Computed values

Q: What does r²SCAN give for NbInO4 (P2/c) (temperature: 600 K)?
A: The phononic part of the thermal conductivity is 4.9 W/m·K, the κ_lat without phonon-isotope scattering is 4.9 W/m·K, the phonon thermal conductivity for a grain size of 100 nm is 3.8 W/m·K, the lattice thermal diffusivity (D_lat) is 1.5 mm²/s, the volumetric heat capacity at constant volume is 3.16 MJ/(m³ K) and the specific-heat-weighted anharmonic phonon linewidth in percent of frequency is 4.0.

Q: What does r²SCAN give for spinel Rh2CdO4 (temperature: 300 K)?
A: The phononic part of the thermal conductivity is 25 W/m·K, the κ_lat without phonon-isotope scattering is 26 W/m·K, the phonon thermal conductivity for a grain size of 100 nm is 12 W/m·K, the lattice thermal diffusivity (D_lat) is 9.9 mm²/s, the volumetric heat capacity at constant volume is 2.56 MJ/(m³ K) and the specific-heat-weighted anharmonic phonon linewidth in percent of frequency is 0.50.

Task: estimate the r²SCAN+U result for PtNiF6 (P-31c) (temperature: 300 K).
Answer: lattice contribution to the thermal conductivity parallel to a 7.4 W/m·K, lattice thermal conductivity along the b axis 7.4 W/m·K and c-axis lattice thermal conductivity 9.8 W/m·K

Task: estimate the r²SCAN result for β′-Mg9Si5 (temperature: 600 K).
Answer: phononic part of the thermal conductivity 1.5 W/m·K, κ_lat without phonon-isotope scattering 1.5 W/m·K, phonon thermal conductivity for a grain size of 100 nm 1.4 W/m·K, lattice thermal diffusivity (D_lat) 0.73 mm²/s, volumetric heat capacity at constant volume 2.08 MJ/(m³ K) and specific-heat-weighted anharmonic phonon linewidth in percent of frequency 6.6

Q: What does r²SCAN+U+rVV10 give for Cs3Fe2Br9 (P63/mmc) (at 300 K)?
A: The phononic part of the thermal conductivity is 0.45 W/m·K, the κ_lat without phonon-isotope scattering is 0.45 W/m·K, the phonon thermal conductivity for a grain size of 100 nm is 0.39 W/m·K, the lattice thermal diffusivity (D_lat) is 0.36 mm²/s, the volumetric heat capacity at constant volume is 1.24 MJ/(m³ K) and the specific-heat-weighted anharmonic phonon linewidth in percent of frequency is 5.4.

Q: What does r²SCAN give for V4Y3GdO16 (C222) (temperature: 600 K)?
A: The lattice contribution to the thermal conductivity parallel to a is 4.3 W/m·K, the lattice thermal conductivity along the b axis is 3.2 W/m·K and the c-axis lattice thermal conductivity is 3.2 W/m·K.

Q: What does r²SCAN give for Mg2VSbO6 (R3) (at 600 K)?
A: The lattice contribution to the thermal conductivity parallel to a is 5.5 W/m·K, the lattice thermal conductivity along the b axis is 5.5 W/m·K and the c-axis lattice thermal conductivity is 5.9 W/m·K.

Q: What does r²SCAN+U give for CeMn(AsO4)2 (I-4m2) (at 300 K)?
A: The phononic part of the thermal conductivity is 2.5 W/m·K, the κ_lat without phonon-isotope scattering is 2.5 W/m·K, the phonon thermal conductivity for a grain size of 100 nm is 2.2 W/m·K, the lattice thermal diffusivity (D_lat) is 1.1 mm²/s, the volumetric heat capacity at constant volume is 2.42 MJ/(m³ K) and the specific-heat-weighted anharmonic phonon linewidth in percent of frequency is 3.5.

Task: estimate the r²SCAN result for Cr4GaCuS8 (F-43m) (temperature: 600 K).
Answer: phononic part of the thermal conductivity 7.5 W/m·K, κ_lat without phonon-isotope scattering 7.5 W/m·K, phonon thermal conductivity for a grain size of 100 nm 3.9 W/m·K, lattice thermal diffusivity (D_lat) 3.3 mm²/s, volumetric heat capacity at constant volume 2.28 MJ/(m³ K) and specific-heat-weighted anharmonic phonon linewidth in percent of frequency 1.7

Q: What does r²SCAN give for Er2O2S (P-3m1) (temperature: 600 K)?
A: The phononic part of the thermal conductivity is 7.3 W/m·K, the κ_lat without phonon-isotope scattering is 7.4 W/m·K, the phonon thermal conductivity for a grain size of 100 nm is 5.0 W/m·K, the lattice thermal diffusivity (D_lat) is 2.9 mm²/s, the volumetric heat capacity at constant volume is 2.50 MJ/(m³ K) and the specific-heat-weighted anharmonic phonon linewidth in percent of frequency is 2.5.

Task: estimate the r²SCAN result for X2-Y2SiO5 (temperature: 600 K).
Answer: phononic part of the thermal conductivity 2.2 W/m·K, κ_lat without phonon-isotope scattering 2.2 W/m·K, phonon thermal conductivity for a grain size of 100 nm 1.9 W/m·K, lattice thermal diffusivity (D_lat) 0.78 mm²/s, volumetric heat capacity at constant volume 2.78 MJ/(m³ K) and specific-heat-weighted anharmonic phonon linewidth in percent of frequency 3.8

Q: What does r²SCAN give for ordered Mg0.5Zn0.5O (P3m1) (temperature: 300 K)?
A: The lattice contribution to the thermal conductivity parallel to a is 10 W/m·K, the lattice thermal conductivity along the b axis is 10 W/m·K and the c-axis lattice thermal conductivity is 8.1 W/m·K.

Q: What does r²SCAN give for Cu2Ga2TeSe3 (C2) (at 300 K)?
A: The phononic part of the thermal conductivity is 7.0 W/m·K, the κ_lat without phonon-isotope scattering is 7.1 W/m·K, the phonon thermal conductivity for a grain size of 100 nm is 3.1 W/m·K, the lattice thermal diffusivity (D_lat) is 4.1 mm²/s, the volumetric heat capacity at constant volume is 1.70 MJ/(m³ K) and the specific-heat-weighted anharmonic phonon linewidth in percent of frequency is 1.7.

Task: estimate the r²SCAN result for InGa2N3 (Cmc21) (at 300 K).
Answer: phononic part of the thermal conductivity 66 W/m·K, κ_lat without phonon-isotope scattering 70 W/m·K, phonon thermal conductivity for a grain size of 100 nm 21 W/m·K, lattice thermal diffusivity (D_lat) 28 mm²/s, volumetric heat capacity at constant volume 2.40 MJ/(m³ K) and specific-heat-weighted anharmonic phonon linewidth in percent of frequency 0.26

Task: estimate the r²SCAN result for GeO2 (Pna21) (temperature: 600 K).
Answer: phononic part of the thermal conductivity 2.8 W/m·K, κ_lat without phonon-isotope scattering 2.8 W/m·K, phonon thermal conductivity for a grain size of 100 nm 2.4 W/m·K, lattice thermal diffusivity (D_lat) 1.2 mm²/s, volumetric heat capacity at constant volume 2.39 MJ/(m³ K) and specific-heat-weighted anharmonic phonon linewidth in percent of frequency 4.7